Computed values

With DFT-r2SCAN, we obtain for MnCoIrSi in F-43m an energy of formation of -0.56 eV/atom.
With r²SCAN+rVV10 with HSE06 band edges, we obtain for Se on the Ga site in chalcopyrite AgGaSe$_2$ (growth conditions most conducive to defect formation) a formation energy with Fermi level in mid gap of 1.71 eV.